Compound; Symmetry; Case; Theory; Remark; Result
C18H10Cl2N2O4; P21/c; at 6 GPa; r2SCAN+D3(BJ); -; lowest optical phonon at the zone centre (negative if imaginary) 57.79 cm⁻¹
AgHf2NZr; P4/mmm; -; LDA; -; volume 16.5 Å³ per atom
S2SeZr; P21/m; -; DD-r2SCANH with spin-orbit coupling; -; calculated band gap 1.80 eV
CuLaPdY; F-43m; -; r2SCAN; -; "absorption of a small sphere in water (400 to 700 nm) 21 μm²/μm³; absorption of a small sphere in water (700 to 1350 nm) 11 μm²/μm³"
orthorhombic lanthanum dititanate; Cmc21; -; r2SCAN; -; "hole mass (along a) 1.7 m_e; hole mass (along c) 15 m_e"
I6In2PuRb; R3; -; r2SCAN+U; -; site moments (Pu) 4.94 μB
GaAlSb2; P-4m2; O on Sb's site; r2SCAN+rVV10 with HSE06 band edges; further charges may be stable; "zero phonon line (hole capture at charge 0) 0.65 eV; relaxation energy (hole capture at charge 0) 0.38 eV; mean phonon energy (hole capture at charge 0) 14 meV; lower bound on the Huang Rhys factor (hole capture at charge 0) 26.4; classical barrier to nonradiative capture (hole capture at charge 0) 0.05 eV"
Al2Co3Mo; P4/mmm; -; r2SCAN; -; "interband ε2 (3 eV) 18; interband ε2 (5 eV) 11"